Q: What does r2SCAN+D3(BJ) give for ThSe2Cl2 (C2/m)?
A: The lattice constant a is 6.944 Å, the lattice constant b is 13.35 Å, the lattice constant c is 6.835 Å, the density is 5.170 g/cm³, the mean distance to the nearest neighbour is 2.614 Å and the β of the conventional cell is 110.9 °.

Q: What does r²SCAN give for RbBa$_2$IO$_6$ (#148)?
A: The field gradient Vzz (Rb) is 4.95 ×10²¹ V/m², the field gradient's asymmetry (Rb) is 0.00, the quadrupole coupling size (Rb) is 16.0 MHz, the highest NQR line (Rb) is 7.99 MHz, the field gradient Vzz (Ba) is 6.86 ×10²¹ V/m² and the field gradient's asymmetry (Ba) is 0.00.

Task: estimate the r²SCAN result for Rb$_2$NpO$_4$(O$_2$) (#71).
Answer: net moment 0.00 μB/atom

Q: What does r2SCAN+rVV10 give for Fd-3m LuRh2(110) on P3121 Te(10-10)?
A: The shortest distance across is 2.58 Å and the interface dipole is -0.30 eV.

Task: estimate the HSE06 result for the Al–vacancy pair (Al$_{\mathrm{C}}$–Va$_{\mathrm{C}}$) in diamond (carbon) (remark: shallow levels aren't counted).
Answer: highest stable charge 1 e

Q: What does r2SCAN+SOC give for the (110) surface of NbW$_2$Mo (#225) (4.5 Å thin film) (remark: doubtful: it includes the strain energy of another functional's geometry)?
A: The surface energy is 3.04 J/m2.

Q: What does r2SCAN+rVV10 give for C$_{14}$H$_{12}$CoN$_4$O$_2$ (#15)?
A: The field gradient Vzz (Co) is 7.54 ×10²¹ V/m², the field gradient's asymmetry (Co) is 0.12, the quadrupole coupling size (Co) is 76.6 MHz, the highest NQR line (Co) is 16.4 MHz, the field gradient Vzz (O) is 9.62 ×10²¹ V/m² and the field gradient's asymmetry (O) is 0.08.

Q: What does r²SCAN give for Ti$_5$Si$_3$O (#193)?
A: The resistivity times mean free path along worst axis is 31.8 ×10⁻¹⁶ Ω m².

Task: estimate the HSE06 result for MnNbO$_3$ (#2).
Answer: calculated band gap 1.67 eV

Q: What does r²SCAN give for ZrSnTe (#129)?
A: The superconducting temperature at other mu star (0.10) is 0.00 K and the superconducting temperature at other mu star (0.16) is 0.00 K.

Q: What does r²SCAN give for La$_2$NiSn$_3$ (#8)?
A: The field gradient Vzz (Ni) is 1.73 ×10²¹ V/m², the field gradient's asymmetry (Ni) is 0.05, the quadrupole coupling size (Ni) is 6.76 MHz and the highest NQR line (Ni) is 3.38 MHz.

Q: What does r2SCAN with HSE06 band edges give for Bi vacancy in Bi2MgO6 (P42/mnm) (in equilibrium with the phases into which the crystal would decompose) (remark: further charges may be stable)?
A: The formation energy with Fermi level at valence band top (charge +3) is 1.71 eV and the formation energy with Fermi level at valence band top (charge +2) is 1.71 eV.

Q: What does r2SCAN+rVV10 give for melt-quenched amorphous gallium-antimony-tellurium (8 at.% Ga, 48 at.% Sb and 44 at.% Te) (remark: a learned potential made the glass; its conductivities tend to be high)?
A: The Cahill-Pohl minimum thermal conductivity at 300 K is 0.26 W/(m K), the Cahill-Pohl minimum thermal conductivity at high temperature is 0.26 W/(m K), the longitudinal speed of sound is 2.35 km/s and the transverse speed of sound is 1.31 km/s.

Q: What does MACE-MPA-0 (machine-learned potential) give for K$_3$ScNb$_2$O$_8$ (#164)?
A: The bulk modulus is 40 GPa.

Task: estimate the r2SCAN+rVV10 result for Sr3US7 (Imm2).
Answer: mean Bader charge (Sr) 1.54 e, mean Bader charge (U) 2.13 e and mean Bader charge (S) -0.96 e

Q: What does r²SCAN give for Tb$_3$Ni$_7$B$_2$ (#194)?
A: The reflectance (450 nm) is 55 %, the reflectance (550 nm) is 53 %, the reflectance (633 nm) is 59 % and the reflectance (650 nm) is 60 %.